Crystal  Symmetry  Theory  g(EF) [per eV per atom]
Sr₆Sb₂ON  Fm3̄m  r²SCAN+rVV10  0.22
LaY₂Pd₉  R3̄m  r²SCAN  0.50
GdRuSi  P4/nmm  r²SCAN  0.48
SrCaCu₄Al₂  P6̄m2  r²SCAN  0.40
CaY₂Pt₂  P4/mbm  r²SCAN  0.79
RhIrTe₄  P2/m  r²SCAN+rVV10  0.55
La₄RuRh₂  C2/m  r²SCAN  0.50
Sr₆PtAg₂N  P2₁/c  r²SCAN  0.65
Ruddlesden-Popper Sr₄Ru₃O₁₀  I4/mmm  r²SCAN  0.17
CrSn2O5  P-1  r²SCAN+U  0.18
ScZrRhZn  F4̄3m  r²SCAN  0.64
Nb₆IrSn  Pm3̄  r²SCAN  1.01